First-principles data

tetragonal Ti<sub>3</sub>WCo<sub>2</sub> (space group P4/mmm, #123); r2SCAN; volume: 13.9 A^3/atom
monoclinic Cs<sub>3</sub>P<sub>2</sub> (space group C2/c, #15); r2SCAN+rVV10; electric field gradient V<sub>zz</sub> at P: 4.56 ×10²¹ V/m²; η<sub>Q</sub>(P): 0.40
(010)-oriented orthorhombic YMoN<sub>3</sub> surface (space group Pna2<sub>1</sub>, #33); r2SCAN+rVV10; surface ionisation energy: 5.74 eV
tetragonal Y<sub>5</sub>Sc<sub>3</sub> (space group P4mm, #99); r2SCAN; d<sub>NN</sub>(Y–Sc): 3.33 angstrom; smallest scandium–scandium separation d<sub>min</sub>: 3.36 angstrom
PrTeCl (space group P4/nmm); HSE06; intrinsic a-axis conductivity normalised by the relaxation time τ at 600 K: 0.00041 ×10¹⁸ per Ω m s; intrinsic a-axis conductivity normalised by the relaxation time τ at 900 K: 0.019 ×10¹⁸ per Ω m s; intrinsic σ/τ along c at 600 K: 9.8e-05 ×10¹⁸ per Ω m s; intrinsic σ/τ along c at 900 K: 0.0048 ×10¹⁸ per Ω m s
triclinic C<sub>15</sub>H<sub>14</sub>Cl<sub>2</sub> (space group P-1, #2); r2SCAN+rVV10; formation energy per atom: 0.05 eV per atom
rhombohedral Bi<sub>2</sub>CuPaS<sub>6</sub> (space group R3, #146); r2SCAN+rVV10; d<sub>NN</sub>(Cu–S): 2.23 angstrom; d<sub>NN</sub>(Pa–S): 2.61 angstrom; d<sub>NN</sub>(Bi–S): 2.76 angstrom
monoclinic Ba<sub>2</sub>PmMoO<sub>6</sub> (space group C2/m, #12); r2SCAN+U; volume: 15.5 A^3/atom
meyerhofferite (CaB<sub>3</sub>O<sub>3</sub>(OH)<sub>5</sub>·H<sub>2</sub>O), (001) slab, outermost layer H, subsurface H and O<sub>3</sub>H<sub>2</sub>; r2SCAN+rVV10; vertical relaxation of surface hydrogen (negative towards the centre of the slab): 0.07 angstrom
monoclinic Ca<sub>2</sub>ZnSnF<sub>8</sub> (space group P2/m, #10); r2SCAN; second-order elastic constant C<sub>11</sub>: 100 GPa; second-order elastic constant C<sub>12</sub>: 72.4 GPa; second-order elastic constant C<sub>13</sub>: 55.4 GPa; second-order elastic constant C<sub>22</sub>: 134 GPa; second-order elastic constant C<sub>23</sub>: 55.8 GPa; second-order elastic constant C<sub>33</sub>: 155 GPa
Al2VBr8 (space group C2/c); r2SCAN+U+rVV10; formation energy per atom: -1.24 eV per atom
tetragonal Ti<sub>2</sub>Rh (space group I4/mmm, #139), -3% uniaxial strain along [001]; rev-vdW-DF2; density of states within about 0.2 eV of the Fermi energy: 0.514 states/eV per atom; ⟨v<sub>F</sub>⟩: 3.892 10⁵ m/s; E<sub>strained</sub> − E<sub>unstrained</sub>: 7.945 meV/atom; longitudinal stress in uniaxial tension (+) or compression (−): -5.679 GPa
orthorhombic MgPt<sub>5</sub> (space group Cmmm, #65); r2SCAN; shear modulus: 86.8 GPa; modulus of elasticity in tension: 231 GPa; Poisson's ratio σ: 0.33; ρ<sub>calc</sub>: 18.2 g/cm³; inverse volume compressibility: 226 GPa; elastic anisotropy (universal index): 0.39
Sc3Fe (space group Immm); r2SCAN; PDOS(E<sub>F</sub>) of scandium 3d orbitals per eV per atom of Sc: 0.68; PDOS(E<sub>F</sub>) of iron 3d orbitals per eV per atom of Fe: 0.59
I-42d CuGaTe2(110) on Fm-3m PbS(110); r2SCAN+rVV10 with HSE06 band edges; valence band discontinuity ΔE<sub>v</sub> (positive if higher in CuGaTe<sub>2</sub>): 0.293 eV; conduction band discontinuity ΔE<sub>c</sub> (positive if higher in CuGaTe<sub>2</sub>): 1.05 eV
tetragonal CaPd<sub>2</sub>PtB (space group P4mm, #99); r2SCAN; mean Bader basin volume V<sub>Bader</sub> of Ca: 12.0 Å³; mean Bader basin volume V<sub>Bader</sub> of Pd: 18.1 Å³; mean Bader basin volume V<sub>Bader</sub> of Pt: 22.6 Å³; mean Bader basin volume V<sub>Bader</sub> of B: 7.5 Å³
orthorhombic La<sub>3</sub>InO<sub>6</sub> (space group Cmc2<sub>1</sub>, #36); r2SCAN; second-order elastic constant C<sub>11</sub>: 186 GPa; second-order elastic constant C<sub>12</sub>: 74.8 GPa; second-order elastic constant C<sub>13</sub>: 84.2 GPa; second-order elastic constant C<sub>22</sub>: 188 GPa; second-order elastic constant C<sub>23</sub>: 79.2 GPa; second-order elastic constant C<sub>33</sub>: 233 GPa
C8H12O4 (space group P-1), neutral H vacancy, site 2i at 0.29 0.82 0.54, H-rich; r2SCAN+rVV10; unrelaxed defect formation energy: 2.26 eV; change in total magnetic moment: 1 Bohr magnetons
orthorhombic Mn<sub>3</sub>SiO<sub>4</sub>F<sub>2</sub> (space group Pnma, #62); HSE06; computed E<sub>g</sub>^dir: 4.06 eV
(120)-oriented tetragonal Zr<sub>5</sub>TaSi<sub>4</sub> surface (space group P4/m, #83); r2SCAN; specific surface energy: 2.33 J/m^2
D022 vanadium trialuminide (space group I4/mmm, #139); HSE06; density of states within about 0.4 eV of the Fermi energy: 0.194 states/eV per atom
orthorhombic Sr<sub>2</sub>YFeO<sub>5</sub> (space group Cmc2<sub>1</sub>, #36), at 300 K; r2SCAN+U; lattice thermal conductivity (k<sub>L</sub>): 3.7 W/(m K); lattice thermal conductivity κ<sub>l</sub> in the absence of isotopic disorder: 3.7 W/(m K); lattice thermal conductivity at a grain size of 100 nm: 2.9 W/(m K); lattice thermal diffusivity α<sub>L</sub>: 1.5 mm²/s; constant-volume heat capacity: 2.40 MJ/(m³ K); heat-capacity-weighted anharmonic linewidth (% of frequency): 2.3
orthorhombic TaNiGa (space group Cmcm, #63), neutral vacant nickel site (Va<sub>Ni</sub>); r2SCAN; change in net magnetic moment per vacancy: -0.48 Bohr magnetons
AgSnO(PO4) (space group C2/c), interstitial O, in equilibrium with the phases into which the crystal would decompose; r2SCAN with HSE06 band edges (remark: further charges may be stable); charge-state -1 formation energy (E<sub>F</sub> at the VB maximum): 4.81 eV; charge-state -2 formation energy (E<sub>F</sub> at the VB maximum): 6.96 eV
ScMnRu (space group Imma); r2SCAN; Re ε<sub>r</sub> at 633 nm wavelength: -0.98; ε<sub>2</sub> at 633 nm: 24
monoclinic SrAl<sub>2</sub>SnS<sub>6</sub> (space group C2/c, #15); r2SCAN+rVV10; energy above the convex hull: 64 meV/atom; E<sub>coh</sub>: 4.42 eV per atom; ρ<sub>calc</sub>: 3.34 g/cm³; formation energy per atom including spin-orbit coupling: -1.285 eV per atom
rhombohedral In<sub>2</sub>TaNb<sub>2</sub>S<sub>6</sub> (space group R32, #155); r2SCAN+rVV10; bulk elastic modulus: 38 GPa
CaAl2Ge2O8 (space group P-3); r2SCAN; Pugh's ratio B/G: 2.38; longitudinal speed of sound: 6.75 km/s; transverse acoustic velocity: 3.50 km/s; mean sound speed: 3.92 km/s; T<sub>D</sub>: 488 K; κ<sub>L</sub>,min: 1.3 W/(m K)
cubic molybdenum mononitride (MoN) (space group P-43m, #215); r2SCAN; ρ<sub>calc</sub>: 8.99 g/cm³; E<sub>coh</sub>: 5.55 eV per atom; DOS at E<sub>F</sub>: 0.291 per eV per atom [experimental value: MoN (hexagonal): density 9.2 g/cm³ (298 K)]
orthorhombic TiNi<sub>2</sub>Au (space group Pmmn, #59); r2SCAN; number of 3d electrons per titanium atom in filled states: 2.9; occupied Ti 3d band center relative to the Fermi level: -2.39 eV; number of 3d electrons per nickel atom in filled states: 8.9; occupied Ni 3d band center relative to the Fermi level: -1.84 eV; number of 5d electrons per gold atom in filled states: 9.5; occupied Au 5d band center relative to the Fermi level: -5.70 eV
SrPt2SnSb (space group P21/m), 119Sn Mössbauer spectrum; r2SCAN; Sn isomer shift δ (vs. CaSnO<sub>3</sub> or SnO<sub>2</sub>): 1.68 mm/s; quadrupolar splitting for Sn: -0.44 mm/s; electric field gradient V<sub>zz</sub> at Sn: 4.81 ×10²¹ V/m²; η<sub>Q</sub>(Sn): 0.82
V4CuGa (space group Cmmm); PBEsol; formation energy per atom: -0.01 eV per atom